First-principles data

DFT (r2SCAN) predicts that La5Ir2AgIn2 in P4/mbm has an E above hull of 66 meV/atom, a cohesion energy of 4.77 eV per atom, a total DOS at the Fermi energy of 0.57 per eV per atom, a Sommerfeld constant without mass enhancement of 13.3 mJ/(mol K²), a D_calc of 8.17 g/cm³ and a formation energy with SOC of -0.602 eV per atom. Experiment gives Ni9S8 (C222) a density of 5.273 g/cm³ (godlevskite, calculated from X-ray cell). DFT (r2SCAN) predicts that godlevskite (Ni9S8) has an E above hull of 17 meV/atom, a cohesion energy of 4.31 eV per atom, a total DOS at the Fermi energy of 0.60 per eV per atom, a Sommerfeld constant without mass enhancement of 24.1 mJ/(mol K²) and a D_calc of 5.48 g/cm³.